Calculated properties

Within r2SCAN+rVV10, monoclinic Cr₅Te₈ is found to have a states at Fermi level with spin-orbit coupling of 0.27 per eV per atom. wurtzite HgTe was studied in r2SCAN+rVV10, where its states at Fermi level with spin-orbit coupling equals 0.00 per eV per atom. Within DFT (r2SCAN), RaCuAmS₃ (radium copper americium sulfide) (Cmcm) is found to have a states at Fermi level with spin-orbit coupling of 0.57 per eV per atom. Within DFT (r2SCAN), intermetallic NiRh₆Pt₅ (Immm) is found to have a states at Fermi level with spin-orbit coupling of 1.34 per eV per atom and a cohesive energy with spin-orbit coupling of 5.18 eV/atom. Within r2SCAN+rVV10, K₃Pu₃VS₈ (potassium plutonium vanadium sulfide) (R3̄m) is found to have a states at Fermi level with spin-orbit coupling of 0.67 per eV per atom. Within DFT (r2SCAN), intermetallic HfZr₂Ga₂ (P4/mbm) is found to have a states at Fermi level with spin-orbit coupling of 0.85 per eV per atom. Within DFT (r2SCAN), Pt2Sn5 (R-3m) is found to have a states at Fermi level with spin-orbit coupling of 0.36 per eV per atom. Within DFT (r2SCAN), UNi4Zn (F-43m) is found to have a states at Fermi level with spin-orbit coupling of 1.07 per eV per atom. intermetallic Sr₅Au₄Sn (P4/mmm) was studied in DFT (r2SCAN), where its states at Fermi level with spin-orbit coupling equals 0.61 per eV per atom. Ta₂V₃Si₄ (tantalum vanadium silicide) (P2₁/c) was studied in DFT (r2SCAN), where its states at Fermi level with spin-orbit coupling equals 0.62 per eV per atom and its cohesive energy with spin-orbit coupling equals 5.88 eV/atom. Sc4PdPt2 (R-3m) was studied in DFT (r2SCAN), where its states at Fermi level with spin-orbit coupling equals 0.49 per eV per atom. Within DFT (r2SCAN), ErHg2 (P6/mmm) (remark: 4f levels left out) is found to have a states at Fermi level with spin-orbit coupling of 0.50 per eV per atom. Within DFT (r2SCAN), intermetallic Au₇Zn₃ (C2/m) is found to have a states at Fermi level with spin-orbit coupling of 0.29 per eV per atom. Within DFT (r2SCAN), FePtSb₄ (iron platinum antimonide) (P2/m) is found to have a states at Fermi level with spin-orbit coupling of 0.23 per eV per atom. LaAu9Zn3 (C2/m) was studied in DFT (r2SCAN), where its states at Fermi level with spin-orbit coupling equals 0.34 per eV per atom. intermetallic TaCoNi₂ (P4/mmm) was studied in DFT (r2SCAN), where its states at Fermi level with spin-orbit coupling equals 0.15 per eV per atom and its cohesive energy with spin-orbit coupling equals 5.56 eV/atom. Within DFT (r2SCAN), intermetallic Y₃Ir₂ (R3̄c) is found to have a states at Fermi level with spin-orbit coupling of 0.51 per eV per atom and a cohesive energy with spin-orbit coupling of 5.70 eV/atom. MgZr2Au2 (P4/mbm) was studied in DFT (r2SCAN), where its states at Fermi level with spin-orbit coupling equals 0.65 per eV per atom. Within DFT (r2SCAN), intermetallic Ta₆NbAl (Pm3̄) is found to have a states at Fermi level with spin-orbit coupling of 0.73 per eV per atom and a cohesive energy with spin-orbit coupling of 6.96 eV/atom. NiTe₂Br (R3̄m) was studied in DFT (r2SCAN), where its states at Fermi level with spin-orbit coupling equals 0.33 per eV per atom. Within DFT (r2SCAN), Ca2Rh3Sn5 (Cmc21) is found to have a states at Fermi level with spin-orbit coupling of 0.54 per eV per atom. intermetallic ZrIr₄Zn₂Ga (P4/mmm) was studied in DFT (r2SCAN), where its states at Fermi level with spin-orbit coupling equals 0.19 per eV per atom. intermetallic CuAu₇ (Fm3̄m) was studied in DFT (r2SCAN), where its states at Fermi level with spin-orbit coupling equals 0.27 per eV per atom. intermetallic Ba₆PdPtAg₂ (P2₁/c) was studied in DFT (r2SCAN), where its states at Fermi level with spin-orbit coupling equals 0.61 per eV per atom.